According to r2SCAN, Mg3Pd2AuH3 in Pmmm has a unit cell volume (9 atoms) of 110.0 Å³.
According to r2SCAN, Hg6TiP4Cl7 in Pa-3 has a volume of the conventional unit cell (Z = 4) of 1670 Å³.
According to PBEsol, rock-salt titanium mononitride has a unit cell volume of 74.33 Å³, a number of atoms in the cell of 8 and a volume per atom of 9.291 Å³.
At the r2SCAN+rVV10 level, BaCaTe4 in P4/nbm shows a volume of the unit cell of 415.2 Å³ and a number of formula units Z of 2.
At the SevenNet-l3i5 (machine-learned potential) level, NiAuSn8 in C222 shows a unit cell volume (20 atoms) of 496.1 Å³.
At the r2SCAN+rVV10 level, TlInICl in R3m shows a cell volume (hexagonal axes, 12 atoms) of 433.9 Å³.
At the PBEsol level, Ba2H2BrI in P4mm shows a conventional cell volume (6 atoms) of 156.1 Å³ and a volume per atom of 26.02 Å³.
According to r2SCAN, 1T-LiTiSe2 in P-3m1 has a unit cell volume of 73.67 Å³, a number of formula units Z of 1 and a volume per atom of 18.42 Å³.
At the rVV10 level, Al7As4Sb3 in R3 shows a unit cell volume (hexagonal axes, Z = 3) of 1112 Å³.
According to MACE-MPA-0 (machine-learned potential), Hf2GeTiO8 in Cmmm has a unit cell volume of 274.9 Å³ and a number of atoms in the cell of 24.
According to r2SCAN, Lu2NiGa in P4/mmm has a unit-cell volume of 77.40 Å³ and a number of formula units Z of 1.
According to r2SCAN, Pt3Rh3Al2 in Pmmm has a conventional cell volume of 113.5 Å³ and a number of atoms in the cell of 8.
At the r2SCAN level, SrRuSbO6 in P312 shows a cell volume V of 128.0 Å³ and a number of formula units Z of 1.
At the PBE level, BaOs2As2 in I4/mmm shows a unit-cell volume (Z = 2) of 219.1 Å³.
According to HSE06, MgCd3Zn2Te6 in P3m1 has a volume of the conventional unit cell (Z = 1) of 394.9 Å³.
At the ωB97X level, CsLiTeCl6 in P312 shows a unit cell volume (9 atoms) of 296.3 Å³.